Computed values

| crystal | space group | functional | remark | result |
|---|---|---|---|---|
| Co3Rh | P63/mmc | r²SCAN | - | energy above the convex hull 19 meV atom⁻¹; cohesive energy 4.90 eV per atom; N(EF) 0.71 per eV per atom; bare Sommerfeld coefficient 6.72 mJ/(mol K²); mass per unit volume 9.98 g cm⁻³ |
| HfNb2S6 | P-31m | PBEsol+DMFT | - | Sommerfeld coefficient 12.888 mJ/(mol K²) |
| Nb2Co3Zn2 | R-3m | PBEsol+DMFT | - | Sommerfeld coefficient 20.139 mJ/(mol K²) |
| BiSiF7 | P21 | r²SCAN | - | molar heat capacity at constant volume at 50 K 39.6 J/(mol K); molar heat capacity at constant volume at 100 K 83.7 J/(mol K); molar heat capacity at constant volume at 200 K 144.0 J/(mol K); molar heat capacity at constant volume at 298 K 176.4 J/(mol K); molar heat capacity at constant volume at 600 K 209.7 J/(mol K); molar heat capacity at constant volume at 1000 K 218.7 J/(mol K) |
| CoPdNi2N | P4/mmm | PBEsol+DMFT | not the ground state | Sommerfeld coefficient 71.05 mJ/(mol K²) |
| Ba2CaZn6 | P6/mmm | r²SCAN | - | energy above the convex hull 48 meV atom⁻¹; cohesive energy 1.87 eV per atom; N(EF) 0.68 per eV per atom; bare Sommerfeld coefficient 14.40 mJ/(mol K²); mass per unit volume 4.97 g cm⁻³ |
| GaSnSe2 | I4/mcm | r²SCAN+rVV10 | - | energy above the convex hull 91 meV atom⁻¹; cohesive energy 3.46 eV per atom; N(EF) 0.30 per eV per atom; bare Sommerfeld coefficient 2.80 mJ/(mol K²); mass per unit volume 5.51 g cm⁻³; spin-orbit-corrected formation energy per atom -0.483 eV per atom |
| TlCu4S3 | P4/mmm | r²SCAN | - | energy above the convex hull 6 meV atom⁻¹; cohesive energy 3.62 eV per atom; N(EF) 0.45 per eV per atom; bare Sommerfeld coefficient 8.40 mJ/(mol K²); mass per unit volume 6.58 g cm⁻³; spin-orbit-corrected formation energy per atom -0.281 eV per atom |
| Sc3ZrIn | C2/m | r²SCAN | - | energy above the convex hull 75 meV atom⁻¹; cohesive energy 4.27 eV per atom; N(EF) 0.79 per eV per atom; bare Sommerfeld coefficient 9.30 mJ/(mol K²); mass per unit volume 4.80 g cm⁻³ |
| amorphous As0.3Te0.26Se0.2S0.24 | - | r²SCAN+rVV10 | a learned potential made the glass | phonon entropy Sph (T = 300 K) 5.00 k_B per atom; ZPVE 27.5 meV atom⁻¹ |
| Ti2CBi | P63/mmc | r²SCAN | - | energy above the convex hull 61 meV atom⁻¹; cohesive energy 5.43 eV per atom; N(EF) 0.75 per eV per atom; bare Sommerfeld coefficient 7.04 mJ/(mol K²); mass per unit volume 8.27 g cm⁻³; spin-orbit-corrected formation energy per atom -0.593 eV per atom |
| Pt3CuZn | C2/c | r²SCAN | - | energy above the convex hull 42 meV atom⁻¹; cohesive energy 4.79 eV per atom; N(EF) 0.42 per eV per atom; bare Sommerfeld coefficient 4.95 mJ/(mol K²); mass per unit volume 16.69 g cm⁻³; spin-orbit-corrected formation energy per atom -0.288 eV per atom |
| Y3ScRu4 | P4/mmm | r²SCAN | - | energy above the convex hull 48 meV atom⁻¹; cohesive energy 5.53 eV per atom; N(EF) 0.67 per eV per atom; bare Sommerfeld coefficient 12.56 mJ/(mol K²); mass per unit volume 7.95 g cm⁻³ |
| EuMoO4F | P21/c | r²SCAN | - | molar heat capacity at constant volume at 50 K 28.7 J/(mol K); molar heat capacity at constant volume at 100 K 68.6 J/(mol K); molar heat capacity at constant volume at 200 K 113.4 J/(mol K); molar heat capacity at constant volume at 298 K 135.1 J/(mol K); molar heat capacity at constant volume at 600 K 161.0 J/(mol K); molar heat capacity at constant volume at 1000 K 169.4 J/(mol K) |
| Bi2Cu2O2SeS | P4mm | r²SCAN | - | S_vib(50 K) 48.8 J/(mol K); S_vib(100 K) 118.4 J/(mol K); S_vib(200 K) 221.6 J/(mol K); S_vib(298 K) 292.0 J/(mol K); S_vib(600 K) 425.6 J/(mol K); S_vib(1000 K) 525.6 J/(mol K) |
| Ag3PdBr2Cl6 | C2/m | r²SCAN | - | energy above the convex hull 26 meV atom⁻¹; cohesive energy 2.46 eV per atom; N(EF) 0.56 per eV per atom; bare Sommerfeld coefficient 15.8 mJ/(mol K²); mass per unit volume 4.64 g cm⁻³ |